Computed values

HSE06 + spin-orbit coupling gives hole transport in PtLi2F6 in P4_2/mnm, tetragonal (remark: The holes are so heavy that they may hop rather than move in bands, which the calculation assumes) a Seebeck coefficient at 600 K and a carrier concentration of 1e+18 cm⁻³ of 858 μV K⁻¹, a Seebeck coefficient at 600 K and a carrier concentration of 1e+19 cm⁻³ of 659 μV K⁻¹, a Seebeck coefficient at 600 K and a carrier concentration of 1e+20 cm⁻³ of 461 μV K⁻¹ and a Seebeck coefficient at 600 K and a carrier concentration of 1e+21 cm⁻³ of 259 μV K⁻¹.